Calculated properties

| Crystal | Symmetry | Functional | Remark | Result |
|---|---|---|---|---|
| Pd8Zn | I4/mmm, no. 139 | r²SCAN | - | total spin moment per formula unit 0.00 μB |
| Zr4VSi3 | I4/mcm, no. 140 | r²SCAN | - | net magnetic moment 0.00 μB per formula unit |
| TaNb2O6 | P42/mnm, no. 136 | r²SCAN | - | magnetic moment 0.00 μB/formula unit |
| TiAg3 | I4/mmm, no. 139 | GGA-PBEsol | - | total magnetic moment 0.48 μB/formula unit |
| rhenium hexafluoride | P-31m, no. 162 | rev-vdW-DF2 | another spin order may be lower | total spin moment 1.00 μB per formula unit |
| Zn3BeS4 | I-42m, no. 121 | r²SCAN | - | magnetic moment per formula unit 0.00 μB |
| HoBi2O4I | P4/mmm, no. 123 | GGA-PBEsol | other calculations of this phase find no net moment | net moment 4.0 μB/formula unit |
| ScCr2Ga | Fm-3m, no. 225 | r2SCAN+rVV10 | - | magnetic moment 0.00 μB per formula unit |
| mercury chromium selenide | Fd-3m, no. 227 | r2SCAN+D4 | - | net magnetic moment 6.00 μB per formula unit |
| trilithium arsenate | Pmn21, no. 31 | HSE | - | net magnetic moment 0.00 μB/formula unit |
| chromium oxybromide | Pmmn, no. 59 | r2SCAN+rVV10 | the magnetic order is undecided | magnetic moment 3.0 μB/formula unit |
| TlGaO2(OH)2 | Cm | r2SCAN+rVV10 | - | total magnetic moment 0.00 μB per formula unit |
| SrSbSeF | P4/nmm, no. 129 | r2SCAN+rVV10 | - | total spin moment per formula unit 0.00 μB |
| oxammite ((NH4)2C2O4·H2O) | - | r²SCAN | - | net magnetisation per formula unit 0.00 Bohr magnetons |
| YMn2GeSi | I4mm | DFT-LDA | other calculations of this phase find no net moment | total spin moment per formula unit 3.43 μB |
| CsCl-type SrTe | Pm-3m | r2SCAN+rVV10 | - | total spin moment 0.00 μB per formula unit |
| ferroelectric perovskite cadmium titanium oxide | Pna21, no. 33 | r²SCAN | - | total spin moment 0.00 μB per formula unit |
| CuFePb | P4/nmm | r²SCAN | another spin order may be lower | net moment per formula unit 2.72 μB |
| CsFeGeO4 | P63 | PBE+U | - | net magnetic moment 0.00 μB/formula unit |
| Co2PtCu4 | Imm2, no. 44 | GGA-PBEsol | another spin order may be lower | total magnetic moment 3.58 μB per formula unit |
| chromium silicon telluride | R-3, no. 148 | HSEsol | - | magnetic moment per formula unit 3.0 μB |
| BiMoO3 | R3c | r2SCAN+rVV10 | - | net magnetisation per formula unit 0.00 Bohr magnetons |
| Nb2N3 | Pnma | revTPSS | - | net moment per formula unit 0.00 μB |
| KGeSb | R3m, no. 160 | r2SCAN+rVV10 | - | total magnetic moment per formula unit 0.00 μB |